At the MACE-MPA-0 (machine-learned potential) level, SrHf3O6 (space group R3m) shows a volume of the conventional unit cell (hexagonal axes, 30 atoms) of 398.6 Å³ and a volume per atom of 13.29 Å³.

At the rev-vdW-DF2 level, ScGe2SbTe5 (space group P3m1) shows a conventional cell volume of 262.3 Å³, a number of atoms in the cell of 9 and a volume per atom of 29.15 Å³.

According to r²SCAN, La2AgC (space group Cmcm) has a volume of the conventional unit cell (16 atoms) of 386.2 Å³.

At the r²SCAN level, FePd12Ga3 (space group P4/mmm) shows a volume of the unit cell (Z = 1) of 233.4 Å³.

At the r²SCAN level, Ca4RhAg3 (space group R-3m) shows a unit cell volume (hexagonal axes, 24 atoms) of 564.9 Å³.

According to r²SCAN, Li6PO5Br (space group F-43m) has a volume of the unit cell (Z = 4) of 563.3 Å³.

At the HSE level, Cu2GeSSe2 (space group Imm2) shows a cell volume V of 248.2 Å³, a number of formula units Z of 2 and a volume per atom of 20.68 Å³.

According to r²SCAN, CaRuB (space group P-6m2) has a cell volume of 49.26 Å³ and a number of atoms in the cell of 3.

At the CHGNet 0.3.0 (machine-learned potential) level, Ca2NBr (space group R-3m) shows a volume of the conventional unit cell (hexagonal axes) of 249.8 Å³ and a number of atoms in the cell of 12.

According to r²SCAN+D3(BJ), KNaLiVTe4 (space group I-4) has a conventional cell volume of 532.3 Å³ and a number of formula units Z of 2.

At the LDA level, NbWMoSi6 (space group Fmm2) shows a unit cell volume of 487.7 Å³ and a number of atoms in the cell of 36.

According to LDA, Sn2S2SeTe (space group P3m1) has a conventional cell volume of 146.7 Å³, a number of formula units Z of 1 and a volume per atom of 24.46 Å³.

According to r²SCAN, AuInGa2O6 (space group P2/m) has a unit-cell volume (10 atoms) of 112.4 Å³.

At the r²SCAN level, Cu3Au-type Pt3Sn shows a unit cell volume of 65.22 Å³ and a number of atoms in the cell of 4.

At the r²SCAN level, Sc5Si6 (space group Cmmm) shows a volume of the conventional unit cell of 390.7 Å³, a number of formula units Z of 2 and a volume per atom of 17.76 Å³.

At the GGA-PBE level, double perovskite Ba2CoMoO6 shows a unit-cell volume of 536.3 Å³ and a number of formula units Z of 4.

At the r²SCAN level, zinc-blende magnesium selenide shows a unit cell volume (Z = 4) of 209.4 Å³.

At the GGA-PBEsol level, Rb3AlH6 (space group Fm-3m) shows a cell volume of 666.4 Å³ and a number of formula units Z of 4.

At the GGA-PBE level, palladium (Pd) (space group Fm-3m) shows a cell volume (4 atoms) of 61.36 Å³ and a volume per atom of 15.34 Å³.

According to PET-MAD-S 1.6+D3(BJ) (machine-learned potential), Ge3Si3N8 (space group P-6) has a cell volume of 156.8 Å³ and a number of formula units Z of 1.

At the rev-vdW-DF2 level, Ni3Zn3Ga (space group R-3m) shows a volume of the unit cell (hexagonal axes, Z = 3) of 277.4 Å³.

According to vdW-DF3-opt1, Ga2Al3Bi5 (space group I-4m2) has a volume of the conventional unit cell of 645.5 Å³ and a number of formula units Z of 2.

According to LDA, NbCu (space group P4/mmm) has a cell volume V of 28.10 Å³ and a number of atoms in the cell of 2.

At the GGA-PBE level, Mn2CoSb (space group F-43m) shows a unit cell volume of 214.4 Å³ and a number of atoms in the cell of 16.

According to GGA-PBEsol, TiFe4In (space group F-43m) (remark: doubtful) has a unit cell volume of 306.5 Å³ and a number of formula units Z of 4.

According to PET-MAD-S 1.6 (machine-learned potential), SnGeSiC7 (space group Cm) has a volume of the conventional unit cell of 191.4 Å³, a number of atoms in the cell of 20 and a volume per atom of 9.571 Å³.

At the GGA-PBEsol level, dilithium tungstate-IV (space group C2/c) shows a cell volume V (28 atoms) of 288.0 Å³ and a volume per atom of 10.29 Å³.

According to MACE-MPA-0 (machine-learned potential), Y3SbBi2 (space group P-3m1) has a cell volume V (Z = 1) of 187.9 Å³.

According to PET-OMat-S (machine-learned potential), Ti3MoSi4 (space group Pm) has a unit-cell volume of 117.2 Å³, a number of atoms in the cell of 8 and a volume per atom of 14.65 Å³.

At the SG4 level, Nb4NiRu (space group P2/m) shows a volume of the unit cell (6 atoms) of 95.24 Å³.

At the r²SCAN level, Cs2RbHg2F7 (space group I4/mmm) shows a cell volume V of 494.9 Å³ and a number of formula units Z of 2.

According to LDA, AgCa2AlTe4 (space group I-42m) has a cell volume (Z = 2) of 559.9 Å³.